Simulation summary

We ran HSE12s on BaMgAg [P4/nmm] and found that its unit cell volume is 199.3 Å³ and its number of atoms in the cell is 6.
When Be₃Al₂C₃ [R3̄m] is calculated with r²SCAN+rVV10, the unit cell volume (hexagonal axes, Z = 6) is 424.3 Å³.
When CuHg₂InSe₄ [Cm] is calculated with r²SCANh, the unit cell volume (Z = 2) is 428.3 Å³.
We ran r²SCAN+D3(BJ) on ZrGeS₃Se [Cmc2₁] and found that its unit cell volume (24 atoms) is 536.5 Å³.
When Al₄Sb₃P [P4̄3m] is calculated with DFT (PBEsol), the unit cell volume (8 atoms) is 214.8 Å³.
We ran PET-OMat-S (machine-learned potential) on Y4CS3 [I4/mmm] and found that its unit cell volume is 323.0 Å³, its number of formula units Z is 2 and its volume per atom is 20.19 Å³.
When Li₃TlCl₆ [C2/m] is calculated with r2SCAN meta-GGA, the unit cell volume (Z = 2) is 439.4 Å³ and the volume per atom is 21.97 Å³.
When SnGe3 [P-4m2] is calculated with r²SCAN+rVV10, the unit cell volume is 101.9 Å³ and the number of atoms in the cell is 4.
When In₃Al₂As₅ [Cm] is calculated with MACE-MPA-0+D3(BJ) (machine-learned potential), the unit cell volume is 520.6 Å³, the number of formula units Z is 2 and the volume per atom is 26.03 Å³.
When CoNi3In4 [Im-3m] is calculated with HSE12, the unit cell volume (16 atoms) is 245.9 Å³ and the volume per atom is 15.37 Å³.
When Ca₅Ga₂As₆ [Pbam] is calculated with DFT (PBEsol), the unit cell volume (26 atoms) is 608.6 Å³.
When HfFeIr₂ [P4/mmm] is calculated with DFT-LDA, the unit cell volume (4 atoms) is 56.68 Å³ and the volume per atom is 14.17 Å³.